DFT results

monoclinic Pd2SnO6 (space group C2/m, no. 12) by HSE → computed band gap of the monolayer 3.30 eV
rhombohedral Cs8PaO6 (space group R-3, no. 148) by r²SCAN+rVV10 → computed band gap of the monolayer 0.00 eV
AgMnP2S6 (space group C2) by HSE → computed band gap of the monolayer 0.47 eV
monoclinic RbK(NH2)2 (space group Pm, no. 6) by HSE → computed band gap of the monolayer 3.28 eV
C22H24La2O16 (space group P-1) by HSE → computed band gap of the monolayer 5.04 eV